Calculated properties

crystal	symmetry	case	method	result	experiment
PbF2	Fm-3m	-	PBEsol, harmonic	ratio of upper to lower edge frequency of the lowest phonon band gap (PBEsol, 1 if no gap) 1.18; phonon zero-point energy (ZPE) with the PBEsol functional 28.0 meV atom⁻¹; vibrational entropy at 298 K (PBEsol) 112.2 J/(mol K)	standard entropy 27.35 cal/(mol K) (β, 298 K)
ScRhTe	F-43m	element: Te	PBEsol, harmonic	ratio of upper to lower edge frequency of the lowest phonon band gap (PBEsol, 1 if no gap) 1.18; phonon zero-point energy (ZPE) with the PBEsol functional 31.4 meV atom⁻¹; vibrational entropy at 298 K (PBEsol) 97.5 J/(mol K); PBEsol harmonic phonon heat capacity CV at 298 K 70.5 J/(mol K); normalized first moment of the Te partial phonon DOS (PBEsol) 141 cm^-1; single-axis r.m.s. vibration amplitude of tellurium at 298 K calculated with the PBEsol functional 0.069 angstrom	-
HfIrGe	Pnma	element: Ge	PBEsol, harmonic	ratio of upper to lower edge frequency of the lowest phonon band gap (PBEsol, 1 if no gap) 1.28; phonon zero-point energy (ZPE) with the PBEsol functional 27.7 meV atom⁻¹; vibrational entropy at 298 K (PBEsol) 110.1 J/(mol K); normalized first moment of the Ge partial phonon DOS (PBEsol) 217 cm^-1; average force constant of the Ge atoms from DFT-PBEsol 218 N/m; single-axis r.m.s. vibration amplitude of germanium at 0 K calculated with the PBEsol functional 0.036 angstrom	-
LaRe4Ge2	Cmmm	element: Ge	PBEsol, harmonic	ratio of upper to lower edge frequency of the lowest phonon band gap (PBEsol, 1 if no gap) 1; phonon zero-point energy (ZPE) with the PBEsol functional 29.5 meV atom⁻¹; vibrational entropy at 298 K (PBEsol) 238.7 J/(mol K); normalized first moment of the Ge partial phonon DOS (PBEsol) 194 cm^-1; average force constant of the Ge atoms from DFT-PBEsol 171 N/m; single-axis r.m.s. vibration amplitude of germanium at 0 K calculated with the PBEsol functional 0.0363 angstrom	-